Formula; Space group; Case; Method; Remark; Result
half-Heusler PtSnTh; -; -; r²SCAN; -; "electronic part of the relative permittivity (εel) 21.9; ionic dielectric constant ε_ion 2.49; n 4.68; birefringence Δn 0.000; sub-bandgap reflectance 0.420; electronic polarisability 16.4 Å³ per formula unit"
Se5Y2; Cmcm; -; r2SCAN+rVV10; -; "shortest Se–Se distance 2.80 Å; shortest Y–Se bond length 2.91 Å"
AgNSr2Zn; P21/m; -; r²SCAN; -; "electric field gradient Vzz at Ag 9.12 ×10²¹ V/m²; ηQ(Ag) 0.84; electric field gradient Vzz at Zn -14.4 ×10²¹ V/m²; ηQ(Zn) 0.34; Zn quadrupolar coupling constant CQ (absolute value) 42.5 MHz; highest Zn NQR frequency 12.5 MHz"
CrLiNa3O6Sb; C2; -; r2SCAN+U; -; mean local plus induced spin moment per Cr atom 3 μB
TiRh4Al3; P4/mmm; -; r²SCAN; -; bulk modulus K 213 GPa
BNdPt2; P6222; -; r²SCAN; -; resistivity–mean free path product along the worst axis 52.0 ×10⁻¹⁶ Ω m²
Pd3RhSc4; P4/mmm; -; r²SCAN; -; "number of electrons in occupied 3d states per Sc atom 1.7; occupied Sc 3d band center relative to the Fermi level -2.56 eV; number of electrons in occupied 4d states per Rh atom 8.4; occupied Rh 4d band center relative to the Fermi level -2.97 eV; number of electrons in occupied 4d states per Pd atom 9.3; occupied Pd 4d band center relative to the Fermi level -3.72 eV"
cubic perovskite BaO3Zr; -; zirconium self-interstitial, optimal growth conditions for forming the defect; r2SCAN with HSE06 band edges; further charges may be stable; "formation energy (charge +4, Fermi level at VBM) -8.61 eV; formation energy (charge +3, Fermi level at VBM) -4.79 eV; formation energy (charge 0, Fermi level at VBM) 7.03 eV; formation energy (charge -1, Fermi level at VBM) 11.31 eV"
TaTe4Ti; P2/m; -; r2SCAN+rVV10; -; "E_exf 21.2 meV/Å²; exfoliation energy per atom 85 meV per atom; exfoliation energy for a more favorable stacking order 23.0 meV/Å²; monolayer DOS at EF 0.51 per eV per atom; Φ_monolayer 4.64 eV"
O6PdPt2Zn; Cmmm; -; r²SCAN; -; highest LO frequency of the IR-active modes 738 cm^-1
Hg2Tl7; P-3m1; -; r²SCAN; -; "ε1 at 633 nm -21; imaginary permittivity ε″ at 633 nm 16"
CuLa2Zn2; C2/m; -; r²SCAN; -; "CIELAB lightness L* 84; redness (a*) -2; colour coordinate b* 3; CIE 1976 a,b chroma 4"
K6OTe2; Fm-3m; -; r2SCAN+D3(BJ)-ATM; -; V/N 32.7 Å³ per atom
Ge3La2Ni4P; P4mm; -; r²SCAN; -; "shortest Ni–P bond length 2.29 Å; shortest Ni–Ge bond length 2.35 Å; shortest La–Ni bond length 3.11 Å; shortest La–Ge bond length 3.20 Å"
Al3Sc(111) on AlF3(01−12) (rhombohedral trifluoride structure); -; -; r2SCAN+rVV10 with HSE06 band edges; -; φBn 2.33 eV
CuNiO2; C2/m; (001) biaxial strain, ε = +1%; r²SCAN; doubtful; magnetization M 0.25 μ_B/atom